With r2SCAN+D4, we obtain for Li<sub>4</sub>BiSe<sub>2</sub>I<sub>3</sub> [R-3m, No. 166] a mass density of 5.06 g/cm3 and a formation energy ΔE<sub>cp</sub> relative to the most competing phases of 11 meV atom⁻¹.
With r2SCAN meta-GGA, we obtain for ilmenite-type TiSnO<sub>3</sub> a mass density of 4.43 g/cm3, a formation energy ΔE<sub>cp</sub> relative to the most competing phases of 11 meV atom⁻¹ and a cohesive energy of 5.84 eV atom⁻¹.
Calculations on Nb<sub>3</sub>Hg [Pm-3n, No. 223] with r2SCAN meta-GGA yield a mass density of 10.82 g/cm3, a formation energy ΔE<sub>cp</sub> relative to the most competing phases of 96 meV atom⁻¹, a cohesive energy of 4.84 eV atom⁻¹ and a density of states at the Fermi level of 1.55 per eV per atom.
With r2SCAN meta-GGA, we obtain for Li<sub>4</sub>Si [I4/m, No. 87] a mass density of 1.20 g/cm3, a formation energy ΔE<sub>cp</sub> relative to the most competing phases of 16 meV atom⁻¹, a cohesive energy of 2.42 eV atom⁻¹ and a density of states at the Fermi level of 0.12 per eV per atom.
With DFT (PBEsol), we obtain for LiMg2Au [Fm-3m] a mass density of 6.07 g/cm3 and a density of states at the Fermi level of 0.33 per eV per atom.
Calculations on LiMn<sub>2</sub>BO<sub>4</sub> [I-42m, No. 121] with r2SCAN meta-GGA yield a mass density of 4.00 g/cm3, a formation energy ΔE<sub>cp</sub> relative to the most competing phases of 61 meV atom⁻¹ and a cohesive energy of 5.38 eV atom⁻¹.
Calculations on Sr<sub>2</sub>InRuO<sub>6</sub> [P2<sub>1</sub>/c, No. 14] with r2SCAN meta-GGA yield a mass density of 6.21 g/cm3, a formation energy ΔE<sub>cp</sub> relative to the most competing phases of -19 meV atom⁻¹ and a cohesive energy of 5.15 eV atom⁻¹.
Calculations on Pr<sub>3</sub>Au<sub>5</sub>In [P6<sub>3</sub>/mcm, No. 193] with r2SCAN meta-GGA yield a mass density of 11.70 g/cm3 and a density of states at the Fermi level of 0.601 per eV per atom.
With r2SCAN meta-GGA, we obtain for sodium orthonitrate [R3c, No. 161] a mass density of 2.74 g/cm3 and a cohesive energy of 3.54 eV atom⁻¹.
With r2SCAN+rVV10, we obtain for iron oxyfluoride [Pmn2<sub>1</sub>, No. 31] a mass density of 4.66 g/cm3, a formation energy ΔE<sub>cp</sub> relative to the most competing phases of -2 meV atom⁻¹ and a cohesive energy of 5.03 eV atom⁻¹. In experiments on FeOF (rutile, P42/mnm), the density is 4.58 g/cm³ (X-ray density, X-ray cell).
Calculations on Cs<sub>2</sub>RbVCl<sub>6</sub> [P-1, No. 2] with r2SCAN+U yield a mass density of 3.11 g/cm3 and a formation energy ΔE<sub>cp</sub> relative to the most competing phases of 9 meV atom⁻¹.
Calculations on perovskite calcium zirconium sulfide [Pnma, No. 62] with r2SCAN+rVV10 yield a mass density of 3.44 g/cm3, a formation energy ΔE<sub>cp</sub> relative to the most competing phases of 19 meV atom⁻¹ and a cohesive energy of 5.54 eV atom⁻¹.
Calculations on ScMoB4 [R-3m] with r2SCAN meta-GGA yield a mass density of 5.37 g/cm3, a formation energy ΔE<sub>cp</sub> relative to the most competing phases of 73 meV atom⁻¹, a cohesive energy of 6.44 eV atom⁻¹ and a density of states at the Fermi level of 0.20 per eV per atom.
With r2SCAN meta-GGA, we obtain for Fe<sub>4</sub>BeP [I422, No. 97] a mass density of 6.86 g/cm3, a cohesive energy of 4.55 eV atom⁻¹ and a density of states at the Fermi level of 0.417 per eV per atom.
Calculations on LuCuZnAs<sub>2</sub> [P3m1, No. 156] with r2SCAN meta-GGA yield a mass density of 8.00 g/cm3, a formation energy ΔE<sub>cp</sub> relative to the most competing phases of 25 meV atom⁻¹ and a cohesive energy of 3.83 eV atom⁻¹.
Calculations on tin disulfide [P6<sub>3</sub>/mmc, No. 194] with r2SCAN+rVV10 yield a mass density of 3.92 g/cm3, a formation energy ΔE<sub>cp</sub> relative to the most competing phases of 26 meV atom⁻¹ and a cohesive energy of 3.70 eV atom⁻¹. Experimentally, SnS2 (P-3m1) has a cohesive energy of 3.49 eV per atom (heats of formation). Experimentally, SnS2 (berndtite, P-3m1) has a density of 4.5 g/cm³ (synthetic).
With r2SCAN meta-GGA, we obtain for Co2TaSi [Fm-3m] a mass density of 10.85 g/cm3, a formation energy ΔE<sub>cp</sub> relative to the most competing phases of 158 meV atom⁻¹, a cohesive energy of 5.87 eV atom⁻¹ and a density of states at the Fermi level of 0.26 per eV per atom.
With r2SCAN meta-GGA, we obtain for cesium strontium bromide [Pnma, No. 62] a mass density of 3.72 g/cm3, a formation energy ΔE<sub>cp</sub> relative to the most competing phases of -1 meV atom⁻¹ and a cohesive energy of 3.59 eV atom⁻¹.
Calculations on KBiF6 [R-3] with DFT (PBE) yield a mass density of 2.99 g/cm3, a formation energy ΔE<sub>cp</sub> relative to the most competing phases of -192 meV atom⁻¹ and a cohesive energy of 3.51 eV atom⁻¹.
Calculations on KLiBe2As2 [P63/mmc] with r2SCAN meta-GGA yield a mass density of 3.14 g/cm3 and a cohesive energy of 3.17 eV atom⁻¹.
With r2SCAN meta-GGA, we obtain for platinum diarsenide [Pa-3, No. 205] a mass density of 10.56 g/cm3 and a cohesive energy of 4.40 eV atom⁻¹. Experimentally, PtAs2 (Pa-3) has a density of 10.58 g/cm³ (sperrylite, 298 K).
Calculations on KTe2O6 [C2/m] with r2SCAN meta-GGA yield a mass density of 4.94 g/cm3, a formation energy ΔE<sub>cp</sub> relative to the most competing phases of -34 meV atom⁻¹ and a cohesive energy of 3.76 eV atom⁻¹.
With DFT (PBEsol), we obtain for ordered Ge<sub>0.4</sub>Si<sub>0.6</sub> [Cm, No. 8] a mass density of 3.628 g/cm3, a mean nearest-neighbour distance of 2.372 angstrom, an a-axis lattice constant of 20.27 angstrom, a cell parameter along the b axis of 3.905 angstrom, a c of 5.518 angstrom and a cell angle beta (conventional cell) of 105.8 deg.
Calculations on HoLuS3 [R3c] with r2SCAN+rVV10 yield a mass density of 6.01 g/cm3 and a formation energy ΔE<sub>cp</sub> relative to the most competing phases of 20 meV atom⁻¹.
Calculations on ScPtB<sub>2</sub> [Pnma, No. 62] with r2SCAN meta-GGA yield a mass density of 9.17 g/cm3, a formation energy ΔE<sub>cp</sub> relative to the most competing phases of 97 meV atom⁻¹, a cohesive energy of 6.27 eV atom⁻¹ and a density of states at the Fermi level of 0.25 per eV per atom.
With r2SCAN meta-GGA, we obtain for Cs<sub>2</sub>Be<sub>2</sub>(SO<sub>4</sub>)<sub>3</sub> [P1, No. 1] a mass density of 3.15 g/cm3 and a cohesive energy of 4.72 eV atom⁻¹.
With r2SCAN meta-GGA, we obtain for Sc<sub>2</sub>NiAs [Fm-3m, No. 225] a mass density of 5.47 g/cm3, a formation energy ΔE<sub>cp</sub> relative to the most competing phases of 353 meV atom⁻¹, a cohesive energy of 4.57 eV atom⁻¹ and a density of states at the Fermi level of 0.98 per eV per atom.
With vdW-DF3-opt2, we obtain for ordered Mg<sub>0.5</sub>Cd<sub>0.5</sub>I<sub>2</sub> [R-3m, No. 166] a mass density of 5.14 g/cm3 and a formation energy ΔE<sub>cp</sub> relative to the most competing phases of 2 meV atom⁻¹.
Calculations on Ta<sub>5</sub>Ni<sub>2</sub>Ge [Fmmm, No. 69] (no spin) with r2SCAN meta-GGA yield a mass density of 14.51 g/cm3, a cohesive energy of 6.87 eV atom⁻¹ and a density of states at the Fermi level of 0.83 per eV per atom.
With r2SCAN+rVV10, we obtain for Sb2O2S [Cc] a mass density of 4.46 g/cm3, a formation energy ΔE<sub>cp</sub> relative to the most competing phases of 137 meV atom⁻¹ and a cohesive energy of 3.81 eV atom⁻¹.
Calculations on lithium osmate [Pnna, No. 52] with r2SCAN meta-GGA yield a mass density of 7.68 g/cm3, a formation energy ΔE<sub>cp</sub> relative to the most competing phases of 20 meV atom⁻¹ and a cohesive energy of 5.14 eV atom⁻¹.
With DFT (PBEsol), we obtain for α-lithium gallate a mass density of 5.109 g/cm3, a mean nearest-neighbour distance of 2.036 angstrom, an a-axis lattice constant of 2.914 angstrom, a c of 14.41 angstrom and an average nearest-neighbor distance at the 6-coordinate Ga site of 2.003 angstrom. When LiGaO2 (R-3m) is measured, a = 2.911, c = 14.47 Å (α, trigonal). When LiGaO2 (orthorhombic, Pna21) is measured, the density is 4.175 g/cm³.